Calculated properties

Compound	Space group	Method	Result
Na3CeAc2S6	C2/m	r2SCAN+rVV10	unit cell volume (24 atoms) 627.1 Å³
monoclinic YTaS<sub>4</sub>	P2/m, no. 10	r2SCAN+D3(BJ)	unit cell volume 137.6 Å³; number of formula units Z 1; volume per atom 22.93 Å³
orthorhombic Mg<sub>2</sub>Pd<sub>3</sub>Ag<sub>3</sub>	Pmmm, no. 47	r²SCAN	unit cell volume 128.8 Å³; number of atoms in the cell 8
monoclinic CsTaSe<sub>5</sub>	P2<sub>1</sub>, no. 4	r2SCAN+rVV10	unit cell volume (Z = 2) 440.9 Å³; volume per atom 31.49 Å³
monoclinic CuBiO<sub>2</sub>	P2<sub>1</sub>/m, no. 11	rev-vdW-DF2	unit cell volume (8 atoms) 130.7 Å³
orthorhombic BaCuGa<sub>2</sub>	Cmcm, no. 63	r2SCAN+rVV10	unit cell volume 358.7 Å³; number of atoms in the cell 16
perovskite gadolinium scandate	-	r²SCAN	unit cell volume 250.2 Å³; number of formula units Z 4
triclinic C<sub>28</sub>H<sub>26</sub>N<sub>4</sub>S<sub>4</sub>	P-1, no. 2	DFT-LDA	unit cell volume (62 atoms) 575.7 Å³; volume per atom 9.286 Å³
monoclinic TaNb<sub>3</sub>C<sub>4</sub>	C2/m, no. 12	PET-OMat-S (machine-learned potential)	unit cell volume 182.1 Å³; number of formula units Z 2; volume per atom 11.38 Å³
triclinic Na<sub>2</sub>ThGe<sub>2</sub>O<sub>7</sub>	P-1, no. 2	r²SCAN	unit cell volume 364.8 Å³; number of formula units Z 2
tetragonal ordered Nb<sub>0.5</sub>Ta<sub>0.5</sub>C	P4/mmm, no. 123	DFT-LDA	unit cell volume 43.30 Å³; number of atoms in the cell 4
monoclinic Tl<sub>2</sub>PtI<sub>5</sub>	P2/m, no. 10	r2SCAN+rVV10	unit cell volume (16 atoms) 611.5 Å³; volume per atom 38.22 Å³
Cs2Zn3N2Te	P6/mmm	MACE-MPA-0 (machine-learned potential)	unit cell volume (Z = 1) 241.2 Å³
trigonal BaTlO<sub>6</sub>I	P312, no. 149	SevenNet-0 (machine-learned potential)	unit cell volume 155.1 Å³; number of formula units Z 1
triclinic LiNaPb<sub>2</sub>Br<sub>5</sub>Cl	P1, no. 1	PET-OMat-S+D3(BJ) (machine-learned potential)	unit cell volume 298.0 Å³; number of formula units Z 1
GaN5O14	I-4	r2SCAN+D3(BJ)	unit cell volume 485.1 Å³; number of atoms in the cell 40
cubic SrYPb<sub>6</sub>	Fm-3m, no. 225	PET-OMAD-S (machine-learned potential)	unit cell volume (Z = 4) 925.3 Å³; volume per atom 28.92 Å³
K4ZnP2	R-3m	DFT-LDA	unit cell volume (hexagonal axes, 21 atoms) 661.1 Å³
monoclinic HfTi<sub>2</sub>TaO<sub>8</sub>	Pm, no. 6	GGA-PBEsol	unit cell volume 135.3 Å³; number of atoms in the cell 12
hexagonal LaAuGe	P6<sub>3</sub>mc, no. 186	r²SCAN	unit cell volume 143.5 Å³; number of formula units Z 2; volume per atom 23.91 Å³
cubic TiIn<sub>7</sub>	Fm-3m, no. 225	HSEsol	unit cell volume 727.1 Å³; number of atoms in the cell 32
hexagonal NaAuSe	P6<sub>3</sub>/mmc, no. 194	PET-MAD-S 1.6 (machine-learned potential)	unit cell volume 138.1 Å³; number of formula units Z 2
tetragonal ordered Rb<sub>0.5</sub>Li<sub>0.5</sub>Cl	P4/nmm, no. 129	r2SCAN+rVV10	unit cell volume (8 atoms) 202.2 Å³
tetragonal LaRh<sub>2</sub>Be<sub>2</sub>	I4/mmm, no. 139	GGA-PBE	unit cell volume (Z = 2) 160.2 Å³
orthorhombic Ag<sub>3</sub>PtCu<sub>2</sub>Al<sub>2</sub>	Fmmm, no. 69	PET-MAD-S 1.6 (machine-learned potential)	unit cell volume (32 atoms) 471.7 Å³
rhombohedral Al<sub>2</sub>PbBr<sub>6</sub>	R3, no. 146	r2SCAN+D3(BJ)	unit cell volume (hexagonal axes) 901.5 Å³; number of formula units Z 3
spinel Mn<sub>2</sub>CrO<sub>4</sub>	Fd-3m, no. 227	r²SCAN	unit cell volume (Z = 8) 613.8 Å³; volume per atom 10.96 Å³
orthorhombic nickel orthovanadate (Ni<sub>3</sub>V<sub>2</sub>O<sub>8</sub>)	Cmce, no. 64	MACE-MPA-0 (machine-learned potential)	unit cell volume (52 atoms) 583.0 Å³; volume per atom 11.21 Å³
rhombohedral Sc<sub>7</sub>BCl<sub>12</sub>	R-3, no. 148	GGA-PBE	unit cell volume (hexagonal axes, Z = 3) 1361 Å³; volume per atom 22.68 Å³
monoclinic Zr<sub>2</sub>WMoN<sub>4</sub>	Cm, no. 8	PET-OMAD-S (machine-learned potential)	unit cell volume 175.0 Å³; number of formula units Z 2
tetragonal CoFe<sub>8</sub>	I4/mmm, no. 139	EAM (force field)	unit cell volume (Z = 2) 211.5 Å³; volume per atom 11.75 Å³
RbNb(BO3)2	R-3m	r²SCAN	unit cell volume (hexagonal axes) 394.5 Å³; number of atoms in the cell 30; volume per atom 13.15 Å³